First-principles data

r²SCAN run on SrLa5Zn6 in Cmmm finished: mean Bader charge on strontium atoms = 1.22 e, mean Bader charge on lanthanum atoms = 1.13 e, mean Bader charge on zinc atoms = -1.14 e
r²SCAN with HSE06 band edges run on hexagonal Hf₂N₂Se in P6₃/mmc, Hf-site vacancy finished: unpaired-spin count for q = -3 = 1, unpaired-spin count for q = -4 = 0.00
HSE run on Na2LuMoO4(PO4) in Ibca, Zr on Lu's site (remark: further charges may be stable) finished: (0/1+) defect level above the top of the valence band = 4.77 eV, donor ionization energy (0/1+) = 0.94 eV
HSE run on Cd4Se3S in Pmn21, interstitial S finished: (1+/2+) defect level above the top of the valence band = 0.08 eV, (1+/2+) defect level below the bottom of the conduction band = 1.65 eV, (0/1+) defect level above the top of the valence band = 0.39 eV, donor ionization energy (0/1+) = 1.33 eV
r²SCAN+rVV10 run on H-C-B-N glass (27 at.% C, 20 at.% B and 18 at.% N, balance H, density 2.820 g/cm³) (remark: a learned potential made the glass; the glass is under strong stress) finished: mean Born charge of B = 1.75 e, mean Born charge of C = -0.23 e, mean Born charge of H = 0.15 e, mean Born charge of N = -1.85 e
r²SCAN run on orthorhombic Fe₃B(121) slab finished: surface energy = 2.73 J m-2
r²SCAN run on cubic La₂CdO₄ in Fd-3m finished: ρ = 5.93 g/cm3, energy above the convex hull of competing phases = 205 meV/atom, cohesion energy = 5.68 eV/atom
r²SCAN with HSE06 band edges run on orthorhombic Ge₂ON₂ in Cmc2₁, N self-interstitial (remark: further charges may be stable) finished: zero-phonon line energy E_ZPL for capture of an electron by the defect with charge +1 = 3.26 eV, relaxation energy for electron capture in charge state +1 = 1.63 eV, PL peak position for radiative electron capture by the +1 charge state = 1.63 eV, PL band width W(300 K) for electron capture by the +1 state = 0.88 eV
r²SCAN+rVV10 run on P6/mmm CoSn(20-21) on I41/amd YSi2(103) finished: work of separation (WoS) = 2.09 J m-2, minimum atom–atom distance between film and substrate = 2.14 Å, contact potential difference Φ(CoSn) − Φ(YSi₂) = 0.416 eV
r²SCAN run on orthorhombic La₂Mg₅Ag₅ in Pmmm finished: number of electrons in occupied 5d states per La atom = 2.7, centroid of the occupied La 5d PDOS (EF = 0) = -1.51 eV, number of electrons in occupied 4f states per La atom = 0.1, centroid of the occupied La 4f PDOS (EF = 0) = -1.58 eV, number of electrons in occupied 4d states per Ag atom = 9.8, centroid of the occupied Ag 4d PDOS (EF = 0) = -5.14 eV
HSE06 + SOC run on orthorhombic RbMnO₄ in Pnma, n-type conduction (remark: The electrons are so heavy that they may hop rather than move in bands, which the calculation assumes) finished: thermoelectric power (TEP) at 300 K with doping of 1e+18 per cubic centimetre = -725 μV K⁻¹, thermoelectric power (TEP) at 300 K with doping of 1e+19 per cubic centimetre = -528 μV K⁻¹, thermoelectric power (TEP) at 300 K with doping of 1e+20 per cubic centimetre = -335 μV K⁻¹, thermoelectric power (TEP) at 300 K with doping of 1e+21 per cubic centimetre = -169 μV K⁻¹
r²SCAN, from the Fermi surface run on Sc3Cu2Ga in P-3m1 finished: average Drude plasma frequency = 4.20 eV